Calculations on Li₆SeO₆ (No. 148) with DFT (r2SCAN) yield a volume of the unit cell (hexagonal axes, 39 atoms) of 343.6 Å³.

With r²SCAN+rVV10, we obtain for IrVO4 (I41md) a unit cell volume of 244.8 Å³ and a number of formula units Z of 4.

Calculations on Pt₆FeV₂ (No. 189) with DFT (r2SCAN) (remark: not the ground state) yield a unit-cell volume (Z = 1) of 130.0 Å³ and a volume per atom of 14.44 Å³.

Calculations on IrCoAl2 (P4/mmm) with DFT-PBE yield a unit cell volume of 50.84 Å³, a number of atoms in the cell of 4 and a volume per atom of 12.71 Å³.

Calculations on Na3YBr6 (P21/c) with DFT (r2SCAN) yield a volume of the conventional unit cell (Z = 2) of 592.0 Å³.

With DFT (r2SCAN), we obtain for Pb₂SeTe (No. 8) a cell volume of 770.3 Å³ and a number of formula units Z of 6.

With DFT (r2SCAN), we obtain for NiPt₃ (No. 166) a volume of the unit cell (hexagonal axes) of 173.1 Å³ and a number of formula units Z of 3.

With DFT-PBEsol, we obtain for Ni₄GeSi (No. 31) a conventional cell volume of 132.7 Å³ and a number of formula units Z of 2.

With r²SCAN+rVV10, we obtain for HfTe₄ (No. 124) a cell volume V (10 atoms) of 313.0 Å³.

Calculations on Ti3C2N (I4/mmm) with MS-PBEl yield a conventional cell volume of 120.0 Å³ and a number of atoms in the cell of 12.

With DFT-PBEsol, we obtain for In₄NAs₃ (No. 8) a volume of the conventional unit cell of 391.0 Å³, a number of formula units Z of 2 and a volume per atom of 24.44 Å³.

Calculations on Cs₂SeTeS (No. 9) with DFT (r2SCAN) yield a unit cell volume of 828.9 Å³ and a number of formula units Z of 4.

Calculations on Al₂Ga₃As₄Sb (No. 160) with DFT-PBE yield a unit cell volume (hexagonal axes) of 745.8 Å³ and a number of atoms in the cell of 30.

Calculations on Pt₂Ge (No. 194) with DFT-PBEsol yield a unit cell volume of 91.87 Å³ and a number of formula units Z of 2.

With DFT (r2SCAN), we obtain for Sn₃P₄ (No. 176) a unit cell volume of 413.0 Å³ and a number of atoms in the cell of 14.

Calculations on ZnIn₂Zr (No. 139) with SCAN+rVV10 yield a cell volume (8 atoms) of 161.3 Å³.

With PET-MAD-S 1.6 (machine-learned potential), we obtain for ZnBa₂Sb₂ (No. 72) a cell volume V of 715.9 Å³ and a number of atoms in the cell of 20.

Calculations on Pd8Pb (I4/mmm) with DFT (r2SCAN) yield a unit cell volume of 283.0 Å³ and a number of atoms in the cell of 18.

Calculations on V₂GaAlO₈ (No. 12) with PBEsol+U yield a conventional cell volume (24 atoms) of 270.7 Å³.

Calculations on olivine-type CaYGaO4 (Pnma) with hybrid DFT (HSE06) yield a unit-cell volume (Z = 4) of 393.4 Å³.

Calculations on FeZrF6 (P-1) with r²SCAN+U yield a cell volume V (8 atoms) of 123.6 Å³ and a volume per atom of 15.45 Å³.

Calculations on MgBaGeH (No. 129) with r²SCAN+rVV10 yield a conventional cell volume (Z = 2) of 186.7 Å³.

With vdW-DF-cx, we obtain for MoHfSi (No. 62) a cell volume V (Z = 4) of 195.4 Å³ and a volume per atom of 16.28 Å³.

Calculations on CoFe₃ (No. 65) with SevenNet-0 (machine-learned potential) yield a unit cell volume of 89.82 Å³ and a number of atoms in the cell of 8.